First-principles data

Task: estimate the DFT (PBEsol) result for orthorhombic PdSn (-0.75% uniaxial strain along [100]).
Answer: electronic density of states near the Fermi level (within about 0.2 eV) 0.240 states/eV per atom, strain-induced change in total energy 0.254 meV atom⁻¹ and stress along the uniaxial loading direction (positive for tension) -0.568 GPa

Q: What does DFT (r2SCAN) give for Ga1 Mn1 Ni1 Pt1 [F-43m, No. 216] (at 8 GPa)?
A: The electronic density of states near the Fermi level (within about 0.2 eV) is 0.569 states/eV per atom, the Fermi-surface average of v_F is 5.243 10⁵ m/s, the spin polarization around the Fermi energy is -40.30 % and the maximum local spin moment is 3.797 μ_B.